- AlN, (Si_Al–Ga_Al) defect complex: DFT (r2SCAN) binding energy (positive if they attract) (Ga_Al(0) + Si_Al(+1) → Ga_Al–Si_Al(+1)) 0.03 eV, binding energy (positive if they attract) (Ga_Al(0) + Si_Al(-1) → Ga_Al–Si_Al(-1)) 0.28 eV
- HfO2 (Pca21), Al on Hf's site next to Al on Hf's site: hybrid DFT (HSE06) (remark: the host may rearrange around Al_Hf–Al_Hf(0); the host may rearrange around Al_Hf(+1)) binding energy (positive if they attract) (Fermi level at the host's own trapped hole's level) 1.07 eV